Calculated properties

Within DFT-PBEsol, HfZr4C5 (space group I4/m) is found to have a fully quasi-harmonic average linear thermal expansivity at 300 K using the PBEsol functional of 5.7 ×10⁻⁶ K⁻¹ and a magnitude ratio of negative to positive mode contributions to the CTE at 300 K (PBEsol) of 0.0 %.

Within PBEsol, fully quasi-harmonic, TcSiP (space group Cm) is found to have a fully quasi-harmonic average linear thermal expansivity at 300 K using the PBEsol functional of 6.3 ×10⁻⁶ K⁻¹.

Within DFT-PBEsol, CuPN2 (space group I-42d) is found to have a fully quasi-harmonic average linear thermal expansivity at 300 K using the PBEsol functional of 7.2 ×10⁻⁶ K⁻¹ and a magnitude ratio of negative to positive mode contributions to the CTE at 300 K (PBEsol) of 0.0 %.

LaCu6P2 (space group P4/mmm) was studied in DFT-PBEsol, where its fully quasi-harmonic average linear thermal expansivity at 300 K using the PBEsol functional equals 16.1 ×10⁻⁶ K⁻¹, its magnitude ratio of negative to positive mode contributions to the CTE at 300 K (PBEsol) equals 1 % and its bulk modulus at 0 K times the square of the mean linear thermal expansion coefficient at 300 K (PBEsol) equals 25.0 J/(m³ K²).

Within DFT-PBEsol, La4Si3 (space group I-43d) is found to have a fully quasi-harmonic average linear thermal expansivity at 300 K using the PBEsol functional of 10.0 ×10⁻⁶ K⁻¹ and a magnitude ratio of negative to positive mode contributions to the CTE at 300 K (PBEsol) of 0.0 %.

MoNiP2 (space group P63/mmc) was studied in DFT-PBEsol, where its fully quasi-harmonic average linear thermal expansivity at 300 K using the PBEsol functional equals 7.5 ×10⁻⁶ K⁻¹ and its magnitude ratio of negative to positive mode contributions to the CTE at 300 K (PBEsol) equals 0.0 %.

Within PBEsol, fully quasi-harmonic, Ti2CH (space group P3m1) is found to have a fully quasi-harmonic average linear thermal expansivity at 300 K using the PBEsol functional of 5.5 ×10⁻⁶ K⁻¹.

Al4CS4 (space group I-4) was studied in DFT-PBEsol, where its fully quasi-harmonic average linear thermal expansivity at 300 K using the PBEsol functional equals 5.7 ×10⁻⁶ K⁻¹ and its magnitude ratio of negative to positive mode contributions to the CTE at 300 K (PBEsol) equals 1 %.

CuAlPN3 (space group C2221) was studied in DFT-PBEsol, where its fully quasi-harmonic average linear thermal expansivity at 300 K using the PBEsol functional equals 5.2 ×10⁻⁶ K⁻¹ and its magnitude ratio of negative to positive mode contributions to the CTE at 300 K (PBEsol) equals 0.0 %.

Within DFT-PBEsol, CuZr2Se4 (space group Fd-3m) is found to have a fully quasi-harmonic average linear thermal expansivity at 300 K using the PBEsol functional of 9.0 ×10⁻⁶ K⁻¹ and a magnitude ratio of negative to positive mode contributions to the CTE at 300 K (PBEsol) of 9 %.

La2Al3Ge4 (space group Cmce) was studied in DFT-PBEsol, where its fully quasi-harmonic average linear thermal expansivity at 300 K using the PBEsol functional equals 17.1 ×10⁻⁶ K⁻¹ and its magnitude ratio of negative to positive mode contributions to the CTE at 300 K (PBEsol) equals 0.0 %.

Li3AcBi2 (space group P-3m1) was studied in DFT-PBEsol, where its fully quasi-harmonic average linear thermal expansivity at 300 K using the PBEsol functional equals 22.5 ×10⁻⁶ K⁻¹, its magnitude ratio of negative to positive mode contributions to the CTE at 300 K (PBEsol) equals 0.0 % and its PBEsol adiabatic pressure derivative of temperature (∂T/∂p)_S at 300 K equals 11.9 K/GPa.

Within DFT-PBEsol, antiperovskite Sc3AlC is found to have a fully quasi-harmonic average linear thermal expansivity at 300 K using the PBEsol functional of 7.7 ×10⁻⁶ K⁻¹, a magnitude ratio of negative to positive mode contributions to the CTE at 300 K (PBEsol) of 0.0 % and a PBEsol thermal expansion mismatch with 8 × 10⁻⁶/K (average linear coefficient from 300 to 1000 K) of 0.5 ×10⁻⁶ K⁻¹.

Within PBEsol, fully quasi-harmonic, Nb4WSnC4 (space group P-6m2) is found to have a fully quasi-harmonic average linear thermal expansivity at 300 K using the PBEsol functional of 5.6 ×10⁻⁶ K⁻¹.

NaLa3S4 (space group Pm-3m) was studied in DFT-PBEsol, where its fully quasi-harmonic average linear thermal expansivity at 300 K using the PBEsol functional equals 10.8 ×10⁻⁶ K⁻¹ and its magnitude ratio of negative to positive mode contributions to the CTE at 300 K (PBEsol) equals 1 %.

AgGaSiS4 (space group I-4) was studied in DFT-PBEsol, where its fully quasi-harmonic average linear thermal expansivity at 300 K using the PBEsol functional equals 10.0 ×10⁻⁶ K⁻¹ and its magnitude ratio of negative to positive mode contributions to the CTE at 300 K (PBEsol) equals 1 %.

Sm2SbN (space group P4/nmm) was studied in PBEsol, fully quasi-harmonic, where its fully quasi-harmonic average linear thermal expansivity at 300 K using the PBEsol functional equals 9.8 ×10⁻⁶ K⁻¹.

When BPO4 (I-4) is measured, the linear thermal expansion coefficient is 9 10⁻⁶/K (298 to 1273 K). Within PBEsol, fully quasi-harmonic, cristobalite-type BPO4 is found to have a fully quasi-harmonic average linear thermal expansivity at 300 K using the PBEsol functional of 6.6 ×10⁻⁶ K⁻¹.

Within DFT-PBEsol, MoGaB (space group I41/amd) is found to have a fully quasi-harmonic average linear thermal expansivity at 300 K using the PBEsol functional of 8.5 ×10⁻⁶ K⁻¹ and a magnitude ratio of negative to positive mode contributions to the CTE at 300 K (PBEsol) of 0.0 %.

Within DFT-PBEsol, cubic Laves phase LuCo2 (space group Fd-3m) is found to have a fully quasi-harmonic average linear thermal expansivity at 300 K using the PBEsol functional of 11.9 ×10⁻⁶ K⁻¹ and a magnitude ratio of negative to positive mode contributions to the CTE at 300 K (PBEsol) of 0.0 %.

Within DFT-PBEsol, NbPtSi (space group Pnma) is found to have a fully quasi-harmonic average linear thermal expansivity at 300 K using the PBEsol functional of 8.2 ×10⁻⁶ K⁻¹, a magnitude ratio of negative to positive mode contributions to the CTE at 300 K (PBEsol) of 0.0 % and a PBEsol thermal expansion mismatch with 8 × 10⁻⁶/K (average linear coefficient from 300 to 1000 K) of 0.4 ×10⁻⁶ K⁻¹.

Within DFT-PBEsol, SmCd2 (space group P6/mmm) is found to have a fully quasi-harmonic average linear thermal expansivity at 300 K using the PBEsol functional of 22.3 ×10⁻⁶ K⁻¹ and a PBEsol adiabatic pressure derivative of temperature (∂T/∂p)_S at 300 K of 10.0 K/GPa.

Cu2HgIn3 (space group Pmma) was studied in DFT-PBEsol, where its fully quasi-harmonic average linear thermal expansivity at 300 K using the PBEsol functional equals 22.7 ×10⁻⁶ K⁻¹ and its magnitude ratio of negative to positive mode contributions to the CTE at 300 K (PBEsol) equals 0.0 %.